Simulation summary

Crystal & Symmetry & Case & Functional & Remark & Result & lab value \\
\hline
ordered W$_{0.5}$Mo$_{0.5}$S$_{0.5}$Se$_{1.5}$ & P2$_1$/m, No. 11 & two-dimensional (2D) nanosheet, 1-layer slab & rVV10 & doubtful & surface electron affinity (EA) 4.13 eV & - \\
Al$_2$SiTe(110) & I$\bar{4}$2d, No. 122 & t$_{film}$ = 18.9 Å & DFT-HSE06 & - & surface electron affinity (EA) 4.19 eV & - \\
SnGe$_2$SeTe$_2$(010) & Cm, No. 8 & t$_{film}$ = 6.3 Å & DFT-PBEsol & - & surface electron affinity (EA) 4.34 eV & - \\
SrSnTeO6 & P312 & (11-22) surface, ending in O over O, from the bulk band edges & DFT-r2SCAN & - & surface electron affinity (EA) 4.19 eV & - \\
ordered In$_{0.75}$Ga$_{0.25}$P$_{0.25}$Sb$_{0.75}$(010) & Cm, No. 8 & t$_{film}$ = 4.4 Å & GAM & - & surface electron affinity (EA) 3.55 eV & - \\
Sr4PbS5 & I4/mmm & (100) surface, 8.4 Å film & HISS & - & surface electron affinity (EA) 2.28 eV & - \\
VPtSSe3 & Cm & sheet, 1 layer & r²SCAN+D3(BJ) & doubtful & surface electron affinity (EA) 5.10 eV & - \\
SnPb$_2$S$_3$(010) & Imm2, No. 44 & t$_{film}$ = 8.8 Å & SCAN & - & surface electron affinity (EA) 3.37 eV & - \\
CuC$_4$N$_2$H$_4$Cl$_2$(20$\bar{1}$) & C2/m, No. 12 & terminated by 2 H, with 2 C beneath, from the bulk band edges & DFT-HSE06 & - & surface electron affinity (EA) 3.85 eV & - \\
LaY15O24 & C2 & (011) surface, ending in 3 O over 6 O, from the bulk band edges & DFT-HSE06 & - & surface electron affinity (EA) 1.17 eV & - \\
ZnCaSbH(11$\bar{2}$0) & R3m, No. 160 & t$_{film}$ = 8.6 Å & DFT-r2SCAN & - & surface electron affinity (EA) 2.92 eV & - \\
CuBSeS(110) & I2$_1$2$_1$2$_1$, No. 24 & S-terminated, with CuB beneath, from the bulk band edges & DFT-r2SCAN & - & surface electron affinity (EA) 3.36 eV & - \\
Sc$_7$Cl$_{12}$(10$\bar{1}$0) & R3, No. 146 & Cl-terminated, with Cl, Cl (out of ScCl), Sc, Cl, Sc, Cl, Cl, Sc and Sc beneath, from the bulk band edges & DFT-r2SCAN & - & surface electron affinity (EA) 3.72 eV & - \\
Ti$_6$Li$_2$O$_{13}$(110) & C2/m, No. 12 & O-terminated, with O and TiO beneath, from the bulk band edges & DFT-r2SCAN & - & surface electron affinity (EA) 3.89 eV & - \\
Fe1 Mg1 O6 Si2 & C2/c & (1 1 0)-oriented surface, O-terminated, with Fe beneath, from the bulk band edges & DFT-HSE06 & - & surface electron affinity (EA) 2.57 eV & - \\
AlFe$_2$LaO$_6$(100) & Imm2, No. 44 & t$_{film}$ = 11.1 Å & HSE03 & - & surface electron affinity (EA) 4.44 eV & - \\
CaAl2Se2S2 & Cccm & (113) surface, ending in CaAl2 over S, from the bulk band edges & DFT-HSE06 & - & surface electron affinity (EA) 2.29 eV & - \\
InBiTe(001) & Pnma, No. 62 & Te-terminated, with Bi, In and Te beneath, from the bulk band edges & DFT-HSE06 & - & surface electron affinity (EA) 4.17 eV & - \\
wurtzite InSb(11$\bar{2}$0) & - & InSb-terminated, with InSb beneath, from the bulk band edges & r²SCAN+rVV10 & - & surface electron affinity (EA) 4.46 eV & InSb (zincblende, F-43m): surface electron affinity = 4.59 eV (298 K) \\
C$_{10}$H$_8$Br$_4$CdN$_2$(11$\bar{2}$) & P2$_1$/c, No. 14 & terminated by Br (out of HBr$_2$), with C$_3$H$_3$Br (out of C$_5$H$_4$Br), C$_2$NH$_2$ (out of C$_3$NH$_2$), CdC$_3$H$_2$Br (out of CdC$_4$H$_2$Br$_2$), C$_2$NH (out of C$_3$NH$_2$), C$_5$H$_3$Br (out of C$_5$H$_4$Br) and N beneath, from the bulk band edges & r²SCAN+rVV10 & - & surface electron affinity (EA) 3.14 eV & - \\
Co$_2$CaF$_6$(10$\bar{1}$1) & P$\bar{3}$1m, No. 162 & F-terminated, with F and Co beneath, from the bulk band edges & r²SCAN+U & - & surface electron affinity (EA) 2.97 eV & - \\
Bi$_2$BaB$_4$O$_{10}$(10$\bar{2}$) & P2$_1$/c, No. 14 & O-terminated, with B beneath, from the bulk band edges & DFT-r2SCAN & - & surface electron affinity (EA) 1.79 eV & - \\
HgZnS2 & - & (100) film, about 10 Å thick (on the ordered crystal's own axes), with Se for the outermost S & r²SCAN-L & - & electron affinity (EA) 4.25 eV & - \\
Sc$_2$Se$_3$ & R$\bar{3}$m, No. 166 & two-dimensional (2D) nanosheet, 2-layer-thick film & TASK & - & surface electron affinity (EA) 4.55 eV & - \\